Q: What does r2SCAN give for AlFePd6 in Cmmm (remark: metallic, and in good metals electrons carry most of the heat)?
A: The bulk over shear modulus is 3.06, the longitudinal sound speed is 4.94 km/s, the transverse sound speed is 2.36 km/s, the mean sound speed is 2.65 km/s, the Debye temperature is 323 K and the minimum lattice thermal conductivity is 0.90 W/(m K).

Task: estimate the HSE06 result for As3Ga4Sb in P-43m.
Answer: computed least direct gap 0.83 eV
In the lab, GaAs0.75Sb0.25 (alloy, F-43m) shows a band gap of 1.08 eV (film, 300 K, photoemission).

Q: What does r2SCAN give for SrCa2PbSe3S in P4/mmm?
A: The density is 4.83 g/cm³, the energy above competing phases is 55 meV/atom and the cohesive energy is 4.32 eV/atom.

Task: estimate the r2SCAN result for Cs2SiTe4Zn in I-42m.
Answer: lowest optical phonon at the zone centre (negative if imaginary) 35.63 cm⁻¹

Task: estimate the r2SCAN result for a CuIr7Th4(10-11) slab in R-3m (remark: perhaps lowered by a distortion).
Answer: surface energy 1.8 J/m2

Task: estimate the r2SCAN+rVV10 result for Sb2SnSr in I4/mcm.
Answer: interband ε2 (3 eV) 16 and interband ε2 (5 eV) 7.4

Task: estimate the HSE06 result for a lithium-on-gallium substitution adjacent to the fluorine interstitial in gallium nitride (remark: Li_Ga–F_i can rearrange into a lower defect).
Answer: net spin moment (charge -1) 0 μB, net spin moment (charge -2) 1 μB and net spin moment (charge -3) 0 μB

Task: estimate the r2SCAN result for CrMg2S8Y3 in R-3m.
Answer: computed band gap 1.6 eV

Q: What does PBEsol give for TiRhCuAl in F-43m?
A: The lowest optical phonon at the zone centre (negative if imaginary) is 116.7 cm⁻¹, the electron-phonon coupling constant λ is 0.598 and the electrons' mean free path at 300 K is 2.255 nm.

Task: estimate the r2SCAN result for MgPd5S in P4/mmm.
Answer: unscreened plasma energy of free electrons 3.23 eV, least unscreened plasma energy over polarisations 3.02 eV, lowest plasmon 17.35 eV, plasmonic quality −ε1/ε2 at 633 nm 0.51, sunlight absorbed by an opaque piece 38 % and daylight through a 10 nm film 26 %

Q: What does HSE06 give for B2InNbO6 in Pmn21?
A: The electronic permittivity is 3.73, the refractive index is 1.93, the birefringence is 0.045, the reflectance below the gap is 0.101 and the electronic polarisability is 16.0 Å³ per formula unit.

Q: What does r2SCAN give for Y8Ni2Ru in C2/m?
A: The states at the Fermi level per eV per atom of its element (Y 4d) is 0.89, the states at the Fermi level per eV per atom of its element (Ni 3d) is 0.48 and the states at the Fermi level per eV per atom of its element (Ru 4d) is 0.29.

Q: What does r2SCAN give for ILi7N2 in R3m?
A: The energy above hull is 1 meV/atom, the cohesive energy is 2.84 eV/atom, the density is 2.46 g/cm³ and the formation energy with spin-orbit coupling is -0.649 eV/atom.

Q: What does r2SCAN give for CuO8Ta2Zn2 in C2/c (remark: has imaginary modes; without LO-TO splitting)?
A: The top optical phonon is 845 cm-1.

Q: What does r2SCAN give for BiMnF6 in R-3 (on the lattice of BiRuF6)?
A: The mean distance to the nearest neighbour is 1.976 Å and the mean distance from the Mn site to its 6 nearest neighbours is 1.934 Å.

Task: estimate the r2SCAN result for InGa3O6 in R-3.
Answer: computed band gap 2.9 eV
Experiment gives (In0.25Ga0.75)2O3 (alloy) a band gap of 4.55 eV (film).

Q: What does r2SCAN+rVV10 give for glassy Ga0.51Ge0.29W0.2Ox (remark: a learned potential made the glass; the cells have voids)?
A: The harmonic heat capacity (500 K) is 0.510 J/(g K) and the harmonic heat capacity (600 K) is 0.531 J/(g K).

Task: estimate the r2SCAN result for Hf2Rh3In2 in R-3m.
Answer: energy of formation -0.8 eV/atom

Q: What does HSE06 give for a tantalum-on-molybdenum substitution in a sheet of MgMoO6Te (1-in-4 replacement)?
A: The ionization energy is 8.5 eV.

Q: What does r2SCAN+rVV10 give for Cmcm NiB(010) on R3m Sb2TeSe2(0001)?
A: The shortest distance across is 2.58 Å.

Q: What does r2SCAN give for CuMnNa2S4 in C2?
A: The energy of formation is -0.8 eV/atom.

Task: estimate the r2SCAN+rVV10 result for Br2Na5S4Ta in Amm2.
Answer: mean Bader basin volume (Na) 10.1 Å³, mean Bader basin volume (Ta) 14.7 Å³, mean Bader basin volume (S) 39.4 Å³ and mean Bader basin volume (Br) 44.1 Å³

Task: estimate the r2SCAN result for Au3Mn2Pd3 in Immm.
Answer: computed band gap with spin-orbit coupling 0.00 eV

Q: What does r2SCAN give for Li2O6TeW in P21/c (calculated at 300 K)?
A: The frequency below which heat is carried in 100 nm grains (50%) is 46 cm-1 and the frequency below which heat is carried in 100 nm grains (90%) is 160 cm-1.